Computed values

| crystal | symmetry | theory | remark | result |
|---|---|---|---|---|
| Li2CrO3 | Fddd | r2SCAN+U | - | largest atomic moment 1.67 μB; magnetisation 0.00 T; lead of parallel spins over the best other order -16.7 meV per magnetic atom |
| Mn2Rh2S5 | C2/m | r2SCAN+rVV10 | the magnetic order is undecided | largest atomic moment 4.27 μB; magnetisation 0.00 T; size of the spin polarisation at Fermi level 0.00 %; lead of parallel spins over the best other order -60 meV per magnetic atom |
| NiAl15Sb12As4 | R3m | r2SCAN+rVV10 | - | largest atomic moment 0.96 μB; magnetisation 0.02 T; size of the spin polarisation at Fermi level 35 %; lead of parallel spins over the best other order 7 meV per magnetic atom |
| Mg7Mn8Sc4O21 | C2/m | DFT-HSE06 | - | largest atomic moment 4.14 μB; magnetisation 0.00 T; lead of parallel spins over the best other order -51 meV per magnetic atom |